RbSbO2 (space group No. 15), lattice fixed to that of CsSbO2 by HSE06+BSE -> binding energy of the lowest direct exciton 1.022 eV
2H delafossite CuAlO2 by HSE06+BSE -> binding energy of the lowest direct exciton 0.607 eV, energy of the lowest bright exciton 3.584 eV, onset of strong absorption (10 per μm) 3.358 eV, reflectance at 589 nm 17.81 %, refractive index at 589 nm 2.460